Simulation summary

IrPtSb4 [P2_1/c] by DFT (r2SCAN) => density of states at the Fermi level with spin-orbit coupling 0.57 per eV per atom
La2Mg12Ga7 [P-3] by DFT (r2SCAN) => La 5d projected DOS at the Fermi level (states/eV per La atom) 0.59, La 4f projected DOS at the Fermi level (states/eV per La atom) 0.12, Ga 4s projected DOS at the Fermi level (states/eV per Ga atom) 0.034, Ga 4p projected DOS at the Fermi level (states/eV per Ga atom) 0.72
MnC6N2H4Br2 [P2_1] by r2SCAN+rVV10 => H 1s electron count per atom (filled states) 0.6, band center ε_1s − E_VBM of occupied H states -6.88 eV, Br 4p electron count per atom (filled states) 5.6, band center ε_4p − E_VBM of occupied Br states -2.24 eV
tetragonal AlInP2(100) [zincblende (110)] on cubic CdS(110) by r2SCAN+rVV10 (remark: not checked against measurements) => valence band offset ΔE_v (positive if lower in CdS) 0.72 eV, conduction band offset ΔE_c (positive if lower in CdS) 1.01 eV